Task: estimate the r2SCAN meta-GGA result for Cd₄S₅Te₂Zn₃ (R3m).
Answer: formation enthalpy -0.7 eV atom⁻¹

Q: What does r2SCAN+D4 give for rock-salt SnTe (Fm-3m)?
A: The formation enthalpy is -0.3 eV atom⁻¹.
Measurements on it find a formation enthalpy of -61.1 kJ/mol (cubic).

Task: estimate the r2SCAN meta-GGA result for Au₅La₄Rh₂ (P2/m).
Answer: formation enthalpy -0.8 eV atom⁻¹

Task: estimate the r2SCAN+U result for BaSrYWO6 (P-1).
Answer: formation enthalpy -3.1 eV atom⁻¹

Task: estimate the r2SCAN+U result for NiRuTeO6 (P-31c).
Answer: formation enthalpy -1.2 eV atom⁻¹

Q: What does HSE06 hybrid DFT give for AlCuRh₂ (P4/mmm) (remark: doubtful: it includes the strain energy of another functional's geometry)?
A: The formation enthalpy is -0.7 eV atom⁻¹.

Task: estimate the r2SCAN meta-GGA result for GaNb₂Ti (P4₂/mmc).
Answer: formation enthalpy -0.3 eV atom⁻¹

Task: estimate the r2SCAN meta-GGA result for Hg (quicksilver) (Immm).
Answer: formation enthalpy 0.0 eV atom⁻¹

Task: estimate the r2SCAN meta-GGA result for GeLaNNi (P4/nmm).
Answer: formation enthalpy -1.0 eV atom⁻¹

Q: What does r2SCAN meta-GGA give for AgCuSn (I4/mmm)?
A: The formation enthalpy is 0.1 eV atom⁻¹.

Q: What does r2SCAN meta-GGA give for BeF₅MgNa (C2/c)?
A: The formation enthalpy is -3.5 eV atom⁻¹.

Task: estimate the HSE06 hybrid DFT result for AgKO₄Zn₃ (Cm).
Answer: formation enthalpy -1.2 eV atom⁻¹

Task: estimate the rVV10 result for C6H8P2 (P21/c).
Answer: formation enthalpy 0.0 eV atom⁻¹

Task: estimate the r2SCAN+rVV10 result for Ge₂La₆Sb₃Te (C2/m).
Answer: formation enthalpy -1.4 eV atom⁻¹

Task: estimate the OFR2 result for Pb₆Si₅Sn₃ (R3m) (remark: doubtful: it includes the strain energy of another functional's geometry).
Answer: formation enthalpy 0.3 eV atom⁻¹

Task: estimate the r2SCAN+rVV10 result for C₃₀H₃₄ (P1̄).
Answer: formation enthalpy -0.1 eV atom⁻¹

Task: estimate the MACE-MPA-0 (machine-learned potential) result for Cr₈Ni (I4/mmm).
Answer: formation enthalpy 0.1 eV atom⁻¹

Q: What does r2SCAN meta-GGA give for Cu₅InSr₁₂ (Immm)?
A: The formation enthalpy is 0.0 eV atom⁻¹.

Q: What does rev-vdW-DF2 give for SrTe₂Tl₂ (P4/nmm)?
A: The formation enthalpy is -0.8 eV atom⁻¹.

Q: What does PET-OMat-S (machine-learned potential) give for AlHf₂MgNi₄ (P312)?
A: The formation enthalpy is -0.5 eV atom⁻¹.

Task: estimate the r2SCAN+rVV10 result for Cl₄KSb (C2/c).
Answer: formation enthalpy -1.5 eV atom⁻¹

Task: estimate the r2SCAN+U result for CrF₆Ti (C2/m).
Answer: formation enthalpy -3.4 eV atom⁻¹

Task: estimate the DFT-LDA result for C54 TiGe2 (Fddd).
Answer: formation enthalpy -0.5 eV atom⁻¹

Task: estimate the r2SCAN meta-GGA result for Al₃Cu₃Se₈Si (P4̄).
Answer: formation enthalpy -0.7 eV atom⁻¹

Task: estimate the r2SCAN+U result for CuK₂O₁₂Pu₃ (P1̄).
Answer: formation enthalpy -2.2 eV atom⁻¹

Q: What does HSE06 hybrid DFT give for Al₅BN₄P₂ (P3m1) (remark: doubtful: it includes the strain energy of another functional's geometry)?
A: The formation enthalpy is -1.0 eV atom⁻¹.

Task: estimate the MS2 result for CuNi₂Sn₃ (R3̄c) (remark: doubtful: it includes the strain energy of another functional's geometry).
Answer: formation enthalpy -0.2 eV atom⁻¹

Task: estimate the r2SCAN meta-GGA result for Ba₄Ir (I4₁/amd).
Answer: formation enthalpy -0.2 eV atom⁻¹

Task: estimate the r2SCAN meta-GGA result for AuBaCaSi₃ (Fmmm).
Answer: formation enthalpy -0.6 eV atom⁻¹

Q: What does r2SCAN+rVV10 give for Te₂WY₆ (P6̄2m)?
A: The formation enthalpy is -0.6 eV atom⁻¹.

Q: What does SevenNet-l3i5 (machine-learned potential) give for Ni3PdPt4Sn4 (Cm)?
A: The formation enthalpy is -0.3 eV atom⁻¹.

Task: estimate the LAK result for Hf2Fe2Ir2AlGa (P-4m2) (remark: doubtful: it includes the strain energy of another functional's geometry).
Answer: formation enthalpy -0.6 eV atom⁻¹